compound, space group, system, method, remark, result
ordered Hf0.75Zr0.25O2, "I-42m, No. 121", "substitutional niobium on the hafnium site (Nb_Hf) (site 2 of 2), site fraction 1/12", HSE06, -, computed widest gap near the Fermi level 3.241 eV; computed gap between filled and empty levels 1.770 eV; net spin moment of the cell 1 μB
K6ZnP5, "Pmmn, No. 59", -, r²SCAN+rVV10, -, states at the Fermi level per eV per atom of its element (Zn 3d) 0.003; states at the Fermi level per eV per atom of its element (P 3p) 0.27
La4AuAsSe2, "P2/m, No. 10", -, r²SCAN+rVV10, -, plasma frequency 2.16 eV; rms Fermi velocity 2.80 ×10⁵ m/s; resistivity times mean free path 31.8 ×10⁻¹⁶ Ω m²; lowest plasma frequency 1.77 eV; highest plasma frequency 2.44 eV; resistivity times mean free path along best axis 25.3 ×10⁻¹⁶ Ω m²
Ba2HgAsP, "Cmc2_1, No. 36", -, r²SCAN+rVV10, -, energy of formation -1.06 eV per atom
HgHI, C2, -, r²SCAN+rVV10, -, energy above hull 41 meV/atom; cohesive energy 1.67 eV/atom; density 6.11 g/cm³; formation energy with spin-orbit coupling -0.154 eV/atom
monolayer ZrS3 on 1T-TaS2, -, -, r²SCAN+rVV10 with HSE06 band edges, "this method failed a lab check: a barrier's change between two contacts, against spectra", electron barrier 0.656 eV; hole barrier 1.368 eV
C2H6NO4RbS2, "P2_1/c, No. 14", -, r²SCAN+rVV10, -, "electrons per atom (filled shells, N 2p) 4.1; band centre from the valence band top (filled shells, N 2p) -2.47 eV; electrons per atom (filled shells, H 1s) 0.6; band centre from the valence band top (filled shells, H 1s) -4.95 eV; electrons per atom (filled shells, S 3p) 1.5; band centre from the valence band top (filled shells, S 3p) -6.29 eV"
SnNb2O6, C2/c, "Tb on Sn's site, in the growth that favours it most", r²SCAN with HSE06 band edges, further charges may be stable, formation energy with Fermi level in mid gap 0.60 eV
CuZnP2O7, "P-1, No. 2", -, HSE06, -, computed least direct gap 4.19 eV
Pd6PtCu2, P42/mnm, -, r²SCAN, -, resistivity times mean free path along worst axis 12.2 ×10⁻¹⁶ Ω m²; spin polarisation of current 37 %
ZrTi2In5, "I4/mmm, No. 139", -, r²SCAN, -, states at the Fermi level 0.45 per eV per atom
MgFeF6, "R-3, No. 148", "+2.4% biaxial strain in (0001), no Poisson relaxation", GGA-PBEsol, -, lowest optical phonon at the zone centre (negative if imaginary) -164.2 cm⁻¹
Ba2CuZrS5, "Cmc2_1, No. 36", -, r²SCAN+rVV10, "metallic, and in good metals electrons carry most of the heat", bulk over shear modulus 2.22; longitudinal sound speed 4.20 km/s; transverse sound speed 2.23 km/s; mean sound speed 2.49 km/s; Debye temperature 256 K; minimum lattice thermal conductivity 0.57 W/(m K)
Ag2BiScSe4, P2/m, -, r²SCAN with spin–orbit coupling, "The undoped crystal's own electrons and holes change the coefficient by 10 μV/K or more up to 10¹⁸ per cm³ at 600 K and up to 10¹⁹ at 900 K, and the second set's often at heavier doping and lower temperature too. Those values hang on the gap, and on giving electrons and holes the same relaxation time. r2SCAN usually makes a gap too narrow. HSE06 gives these bands a gap of 0.70 eV", "undoped conductivity over relaxation time (best conducting, 300 K) 0.00018 ×10¹⁸ per Ω m s; undoped conductivity over relaxation time (best conducting, 600 K) 0.073 ×10¹⁸ per Ω m s; undoped conductivity over relaxation time (best conducting, 900 K) 0.74 ×10¹⁸ per Ω m s; undoped conductivity over relaxation time (second, 300 K) 8.6e-05 ×10¹⁸ per Ω m s; undoped conductivity over relaxation time (second, 600 K) 0.030 ×10¹⁸ per Ω m s; undoped conductivity over relaxation time (second, 900 K) 0.35 ×10¹⁸ per Ω m s"
Fe4AgAl5, "P4/mmm, No. 123", -, r²SCAN, -, resistivity times mean free path along worst axis 53.0 ×10⁻¹⁶ Ω m²
NiO2F, "P-1, No. 2", -, r²SCAN+U+rVV10, -, energy of formation -1.02 eV per atom
AgAl3As2Se2, "P-4m2, No. 115", vacancy on the arsenic sublattice (V_As), DD-RSH-CAM, further charges may be stable, transition level above valence band (+1/-1) 1.37 eV; transition level below conduction band (+1/-1) 1.07 eV; transition level above valence band (-1/-3) 2.26 eV; transition level below conduction band (-1/-3) 0.19 eV
HfNCl, R-3m, -, r²SCAN+rVV10, -, bulk over shear modulus 2.14; longitudinal sound speed 3.57 km/s; transverse sound speed 1.91 km/s; mean sound speed 2.14 km/s; Debye temperature 248 K; minimum lattice thermal conductivity 0.62 W/(m K)
BaPdSc2Se4, "Cmcm, No. 63", "vacancy on the selenium sublattice (V_Se), 4c site (0, 0.45, 0.25), most favorable growth conditions for this defect", r²SCAN with HSE06 band edges, -, formation energy with Fermi level at valence band top (charge +1) 0.97 eV; formation energy with Fermi level at valence band top (charge 0) 0.78 eV
P3121 GeO2(10-11) on Pnma GeSe(100), -, -, r²SCAN+rVV10, -, shortest distance across 1.79 Å
BiPS4, Ibca, -, B3LYP, -, energy of formation -0.30 eV per atom
RuGe, Pnma, -, r²SCAN, -, quadrupole coupling size (Ge) 45.0 MHz; highest NQR line (Ge) 7.17 MHz
TlMn(PO4)2, "R-3, No. 148", -, r²SCAN+U, -, states at Fermi level with spin-orbit coupling 0.26 per eV per atom
LaCoGaN, "P4/nmm, No. 129", -, r²SCAN, "metallic, and in good metals electrons carry most of the heat", bulk over shear modulus 2.23; longitudinal sound speed 5.17 km/s; transverse sound speed 2.74 km/s; mean sound speed 3.06 km/s; Debye temperature 361 K; minimum lattice thermal conductivity 0.93 W/(m K)